Calculated properties

## monoclinic InBiTe$_{2}$ (space group C2/c, No. 15)
DFT-r2SCAN results
average distance from the Te site to its 4 nearest neighbors: 2.983 Å

## trigonal SrAg$_{2}$Se$_{2}$ (space group P$\bar{3}$m1, No. 164)
BLYP results
directionally averaged hole effective mass (harmonic mean): 0.252 m_e